Simulation summary

C15H18N4O3 in P21, #4 | r²SCAN+rVV10 | unit cell volume: 697.6 Å³ | number of atoms in the cell: 80